DFT results

HfZr3Au2 [P4mm]; r2SCAN meta-GGA; plasma frequency 3.56 eV; rms Fermi velocity 5.03 ×10⁵ m/s; resistivity times mean free path 21.1 ×10⁻¹⁶ Ω m²; lowest plasma frequency 3.21 eV; highest plasma frequency 3.72 eV; resistivity times mean free path along best axis 19.4 ×10⁻¹⁶ Ω m²
Ni3InSn5 [P6/mmm, #191]; r2SCAN meta-GGA; plasma frequency 5.40 eV; rms Fermi velocity 6.13 ×10⁵ m/s; resistivity times mean free path 11.2 ×10⁻¹⁶ Ω m²; lowest plasma frequency 4.92 eV; highest plasma frequency 6.24 eV; resistivity times mean free path along best axis 8.76 ×10⁻¹⁶ Ω m²